Compound & Space group & Functional & Remark & Total spin moment per formula unit [μB] \\
\hline
BaZnSbP & Imm2 & DFT (r2SCAN) & - & 0.00 \\
HgZnAsO$_4$ & P$\bar{1}$ & DFT (r2SCAN) & - & 0.00 \\
NiPt & Cmm2 & DFT (r2SCAN) & - & 1.17 \\
Co$_2$Ni$_4$CuPt$_3$ & C2 & DFT (r2SCAN) & another spin order may be lower & 7.92 \\
CaYMn$_2$O$_6$ & Pmn2$_1$ & PBE+U & - & 7.0 \\
Li$_3$Mn$_4$Fe$_2$O$_{12}$ & P$\bar{1}$ & DFT (r2SCAN) & - & 3.00 \\
InGa$_3$As$_4$ & P$\bar{4}$3m & HSE06+D3 & - & 0.00 \\
CrVF$_8$ & P1 & r2SCAN+U+rVV10 & - & 0.00 \\
V$_5$Ge$_3$ & I4/mcm & AM05 & - & 0.00 \\
VNbO$_4$ & Pmma & DFT-LDA & another spin order may be lower & 1.59 \\
Ra$_4$Cu$_2$Sc$_2$O$_9$ & Fmmm & DFT (r2SCAN) & - & 0.00 \\
TaO$_2$F (tantalum dioxyfluoride) & P4/mmm & DFT (r2SCAN) & - & 0.00 \\
Cu$_3$Cr$_9$Se$_{16}$ & R3m & DFT (r2SCAN) & - & 25.27 \\
SrAg$_2$Se$_2$ & P$\bar{3}$m1 & DFT (r2SCAN) & - & 0.00 \\
Ca$_3$Ir$_2$CrO$_9$ & Cmcm & DFT (r2SCAN) & another spin order may be lower & 2.00 \\
tetragonal triuranium silicide & - & r2SCAN0 & - & 3.65 \\
Tl10Sr12O17 & C2/m & hybrid DFT (HSE06) & - & 0.00 \\
Th$_2$PoTe & Fm$\bar{3}$m & DFT (r2SCAN) & - & 0.00 \\
CuMn$_5$O$_{12}$ & C2/m & r2SCAN+U+rVV10 & - & 14.00 \\
Ba$_4$Zr$_3$MnO$_{12}$ & P4/mmm & DFT (r2SCAN) & another spin order may be lower & 3.46 \\
GaAl & Aem2 & DFT (r2SCAN) & - & 0.00 \\
Rb2CoF6 & Fm-3m & WC & doubtful: the run may have ended in a false, metastable or unconverged electronic or spin state & 4.95 \\
GdMoO$_4$Cl & C2/m & DFT (r2SCAN) & the magnetic order is undecided & 0.00 \\
TiFeTe$_4$ & P2/m & HSE03 & - & 0.00 \\
TlPr4Te3 & I4/mmm & r2SCAN+rVV10 & 4f moments left out & 0.00 \\
NaCu2S2 & C2/m & r2SCAN+rVV10 & - & 0.00 \\
Na2CdGeSe4 & Pc & r2SCAN+rVV10 & - & 0.00 \\
Na5InS4 & P21/m & DFT (r2SCAN) & - & 0.00 \\
Y$_2$AuSi$_2$ & C2/m & DFT (r2SCAN) & - & 0.59 \\
Cu$_2$Ga$_2$TaSe$_5$ & P1 & r2SCAN+rVV10 & - & 0.00 \\
AgScTe$_2$ & C2/m & hybrid DFT (HSE06) & - & 0.00 \\
CoCu$_2$Ni$_2$ & I4mm & hybrid DFT (HSE06) & another spin order may be lower & 3.13 \\